compound & symmetry & system & functional & result \\
\hline
Zr3RhNi2 & P4/mmm & - & SevenNet-l3i5 (machine-learned potential) & lowest optical phonon at the zone centre (negative if imaginary) 50.98 cm⁻¹ \\
CuInSiS4 & I-4 & Al on Si's site & HSE06 & transition level above valence band (0/-1) 0.48 eV; transition level below conduction band (0/-1) 2.24 eV \\
anticotunnite Li2S & - & - & r2SCAN shifted to the HSE06 gap & refractive index at 589 nm (along a) 2.11; refractive index at 589 nm (along b) 2.10; refractive index at 589 nm (along c) 2.10 \\
MgZr4S8 & No. 12 & - & r²SCAN & resistivity times mean free path along worst axis 359 ×10⁻¹⁶ Ω m² \\
CoNiGeSi3 & No. 160 & - & r²SCAN & bulk modulus 161 GPa \\
PdSnTe3 & No. 12 & - & r2SCAN+rVV10 & hole mass (at 9° from [101]) 0.48 m_e; hole mass (at 19° from [10−1]) 1.2 m_e; hole mass (along b) 1.4 m_e \\
P63/mmc Ta4AlC3(0001) on P-3m1 Sb2Te(0001) & - & - & r2SCAN+rVV10 & work of separation 1.82 J/m²; shortest distance across 2.73 Å; contact potential 0.59 eV \\
KTi3Si2O(PO4)6 & No. 163 & - & r2SCAN+U & magnetisation 0.023 T; spin polarisation at Fermi level 100 % \\